ScAgSe2 (P-421m) was studied in GGA-PBEsol, where its entropy (298.15 K) equals 154.36 J/(mol K).